First-principles data

Q: What does r2SCAN give for Al4GaSb5O20 (C2/m)?
A: The net magnetization is 0.00 μB per atom.

Task: estimate the r2SCAN+rVV10 result for CaIr2Ge2 (I4/mmm).
Answer: heat of formation -0.72 eV atom⁻¹

Q: What does MACE-MPA-0 (machine-learned potential) give for MoHf2Si6 (I4/mmm)?
A: The Voigt–Reuss–Hill shear modulus is 89.32 GPa, the E_Hill is 224.3 GPa, the elastic tensor component C11 is 249.8 GPa, the elastic tensor component C12 is 120.4 GPa, the elastic tensor component C13 is 95.51 GPa and the elastic tensor component C33 is 255.6 GPa.

Task: estimate the r2SCAN+rVV10 result for HgAs2 (I4122).
Answer: mass density 7.66 g/cm^3, cohesive energy Ec 2.25 eV atom⁻¹ and Fermi-level density of states 0.11 per eV per atom